{"compound": "TaTe2H", "space_group": "R3m", "method": "GW (G0W0 from HSE06)", "calculated E_gap [eV]": 1.82}
{"compound": "rhombohedral InGa3P3Sb", "space_group": "R3m", "system": "+1% biaxial strain in the (0001) plane, other dimensions held", "method": "r2SCANh", "calculated E_gap [eV]": 0.42}
{"compound": "Rb4CdBr6", "space_group": "R-3c", "method": "hybrid DFT (HSE06)", "calculated E_gap [eV]": 4.50}
{"compound": "tetragonal ZrSn2", "space_group": "I4/mcm", "system": "on the lattice of NbSn2", "method": "r2SCAN+D3(BJ)+SOC", "calculated E_gap [eV]": 0.00}
{"compound": "hexagonal YPt2Ga3", "space_group": "P6/mmm", "method": "hybrid DFT (HSE06)", "calculated E_gap [eV]": 0.00}
{"compound": "cubic Pd3CrS4", "space_group": "P-43m", "method": "DFT (r2SCAN)", "calculated E_gap [eV]": 0.00}
{"compound": "Al3Ga3N5As", "space_group": "P3m1", "method": "hybrid DFT (HSE06)", "calculated E_gap [eV]": 0.00}
{"compound": "Zn3BeS4", "space_group": "I-42m", "method": "HSE06+D3", "calculated E_gap [eV]": 4.12}
{"compound": "orthorhombic Ba2MnF7", "space_group": "Immm", "method": "r2SCAN+U", "calculated E_gap [eV]": 2.43}
{"compound": "monoclinic Tl3TeBr", "space_group": "C2/m", "method": "evGW@r2SCAN", "calculated E_gap [eV]": 1.24}
{"compound": "trigonal Hf2Pt2S3Se5", "space_group": "P3m1", "method": "HSE06+D3(BJ)", "calculated E_gap [eV]": 0.80}
{"compound": "hexagonal TaHfVN3", "space_group": "P-6", "method": "PBEsol+DMFT", "calculated E_gap [eV]": 0.00}
{"compound": "CHN", "space_group": "I4mm", "system": "at 2 GPa", "method": "HSE06+D3", "calculated E_gap [eV]": 8.02}
{"compound": "trigonal SrCoAsO6", "space_group": "P312", "system": "(11-20) surface, 4.9 Å film", "method": "GAM", "calculated E_gap [eV]": 0.61}
{"compound": "monoclinic LaCO", "space_group": "C2/m", "method": "HSE06@PBE", "calculated E_gap [eV]": 4.68}
{"compound": "KHCl2", "space_group": "I4/mcm", "method": "hybrid DFT (HSE06)", "calculated E_gap [eV]": 6.89}
{"compound": "Bi3AuO7", "space_group": "C2221", "method": "DFT (r2SCAN)", "calculated E_gap [eV]": 0.00}
{"compound": "tetragonal WPd8", "space_group": "I4/mmm", "system": "+2.4% shear strain between [100] and [001]", "method": "DFT-PBEsol", "calculated E_gap [eV]": 0.00}
{"compound": "Cu0.375Ag0.625AlTe2", "space_group": "I-42d", "system": "random alloy", "method": "hybrid DFT (HSE06)", "calculated E_gap [eV]": 2.13}
{"compound": "trigonal FeNiSe", "space_group": "P-3m1", "method": "r2SCAN+D3(BJ)", "calculated E_gap [eV]": 0.00}
{"compound": "Ba2YTi3O8", "space_group": "P4/mmm", "method": "hybrid DFT (HSE06)", "calculated E_gap [eV]": 0.00}
{"compound": "monoclinic CsRbTeSe3", "space_group": "C2/m", "method": "r2SCAN+rVV10", "calculated E_gap [eV]": 1.73}
{"compound": "orthorhombic Ru3GaAl2", "space_group": "Cmmm", "method": "hybrid DFT (HSE06)", "calculated E_gap [eV]": 0.00}
{"compound": "monoclinic NaLi3Pa2S6", "space_group": "C2/m", "method": "hybrid DFT (HSE06)", "calculated E_gap [eV]": 1.33}
{"compound": "hexagonal BBr3 (boron bromide)", "space_group": "P63/m", "method": "hybrid DFT (HSE06)", "calculated E_gap [eV]": 4.81}
{"compound": "Cd3TiRh4", "space_group": "P4/mmm", "method": "hybrid DFT (HSE06)", "calculated E_gap [eV]": 0.00}
{"compound": "monoclinic ordered BeCl1.5I0.5", "space_group": "Cm", "method": "HSE06+D3", "calculated E_gap [eV]": 6.56}
{"compound": "monoclinic Rb2HPO4·2H2O", "space_group": "P21/c", "method": "hybrid DFT (HSE06)", "calculated E_gap [eV]": 6.56}
{"compound": "Ti4C", "space_group": "I41/amd", "method": "hybrid DFT (HSE06)", "calculated E_gap [eV]": 0.00}
{"compound": "monoclinic SrCF", "space_group": "C2/m", "method": "evGW0@r2SCAN", "calculated E_gap [eV]": 6.65}
{"compound": "rhombohedral SrZn", "space_group": "R-3m", "method": "r2SCAN+D3(BJ)", "calculated E_gap [eV]": 0.00}
{"compound": "zinc blende aluminium phosphide", "system": "-1% uniaxial strain along [110]", "method": "hybrid DFT (HSE06)", "calculated E_gap [eV]": 2.25, "measured": "unstrained AlP (zincblende, F-43m): band gap = 2.45 eV (298 K, indirect)"}